Ca4Ag3AuAs4 [Imm2] by PBEsol -> DOS within ~0.4 eV of E_F 0.102 states/eV per atom